Simulation summary

Q: What does HSE06 give for AcCrO4 (I41/amd)?
A: The calculated band gap is 2.29 eV.

Task: estimate the r2SCAN+rVV10 shifted to the HSE06 gap result for Rb2Nd2PaSe6 (C2/m) (remark: 4f levels left out).
Answer: calculated E_onset − Eg 0.06 eV, E_onset (direct absorption, α = 10/μm) 4.25 eV, absorption coefficient at 589 nm from direct transitions 1.3 per μm and ideal PCE at 0.5 μm absorber thickness (direct transitions only) 15.6 %